Calculated properties

Q: What does r2SCAN+D3(BJ) give for a sheet of Hf$_{3}$ZrS$_{8}$ (R$\bar{3}$m) (2 layers)?
A: The cleavage energy is 0.3 J/m2.

Task: estimate the PET-OMat-S+D3(BJ) (machine-learned potential) result for a sheet of Mo$_{2}$S$_{3}$Te (P2/m) (1 layer).
Answer: cleavage energy 0.5 J/m2